DFT results

DFT-r2SCAN gives the Sr-Mg-Ga compound Sr5Mg4Ga4 in I4/m a net moment of 0.03 μB per atom.
DFT-PBEsol predicts that Er2O2S in P-3m1 has a lattice constant a of 3.733 Å, a lattice constant c of 6.487 Å, a density of 8.454 g/cm³ and a mean distance to the nearest neighbour of 2.346 Å. In experiments on it, a = 3.76, c = 6.552 Å (La2O3 type) and the density is 8.16 g/cm³ (X-ray).